First-principles data

1. VWRh6 (P4/mmm): optB86b-vdW E_form -0.31 eV per atom
2. CaAgTiNbO6 (R3): r2SCAN E_form -2.75 eV per atom
3. Mn0.367Al0.633Sb (F-43m), random solid solution: r2SCAN+rVV10 E_form -0.07 eV per atom
4. Sr2Ir3AuSn4 (P-4m2): r2SCAN E_form -0.50 eV per atom
5. CuGa (C2/m): r2SCAN E_form -0.10 eV per atom
6. Ag3CrCl2F6 (C2/m): r2SCAN+U E_form -1.68 eV per atom
7. Mg3(SO4)2(SeO4) (Pnma): r2SCAN E_form -1.93 eV per atom
8. VO2 (vanadium(IV) oxide) (C2/m): r2SCAN+U E_form -2.44 eV per atom; vs expt.: V2O4 (P21/c): formation enthalpy -342 kcal/mol, or -2.47 eV/atom (298 K)
9. Mg2NiS4 (Imma): MACE-MPA-0 (machine-learned potential) E_form -0.71 eV per atom
10. Ba2ZnO3 (C2/c): r2SCAN E_form -2.46 eV per atom
11. MgScGaS4 (Pnma): r2SCAN E_form -1.57 eV per atom
12. CoSn4 (Ccce): r2SCAN E_form 0.09 eV per atom
13. CuSnO3 (copper metastannate) (P2_1/c): r2SCAN+rVV10 E_form -1.45 eV per atom
14. Hf3NbCN3 (Immm): rev-vdW-DF2 (remark: doubtful: it includes the strain energy of another functional's geometry) E_form -1.67 eV per atom
15. Sc6As2P3S (C2/m): r2SCAN E_form -1.76 eV per atom
16. Ti6NSe2 (C2/m): r2SCAN E_form -1.06 eV per atom
17. Sr4Au6GaSi (Fmm2): PET-MAD-S 1.6 (machine-learned potential) E_form -0.75 eV per atom
18. CsLaMnCl6 (P312): r2SCAN+U+rVV10 E_form -2.24 eV per atom
19. Ga5BP6 (Pmm2): WC (remark: doubtful: it includes the strain energy of another functional's geometry) E_form -0.30 eV per atom
20. TiVO4 (C2/m): r2SCAN+U E_form -2.88 eV per atom
21. ZnHg2TeSe2 (Cmc2_1): SG4 E_form -0.27 eV per atom
22. CsRbCl (R3m): vdW-DF3-opt2 E_form -1.37 eV per atom
23. Mg14CrCu (P-6m2): r2SCAN E_form 0.05 eV per atom
24. TiIr2Zn (Fm-3m): r2SCAN E_form -0.80 eV per atom
25. IrCuZn6 (Pmm2): r2SCAN E_form -0.17 eV per atom
26. MnNi2P (Pnma): r2SCAN E_form -0.55 eV per atom
27. RbZnIn2P3 (P4_2/mmc): r2SCAN E_form -0.42 eV per atom
28. CuAsO2 (C2): PBEsol E_form -0.88 eV per atom
29. CsSbSe2 (P2_1/c): r2SCAN E_form -0.84 eV per atom
30. ZnSiSb2 (Pna2_1): PET-MAD-S 1.6 (machine-learned potential) E_form -0.02 eV per atom
31. AgAu2 (Cmcm): r2SCAN E_form -0.06 eV per atom
32. CHN (I4mm): optB88-vdW E_form 0.24 eV per atom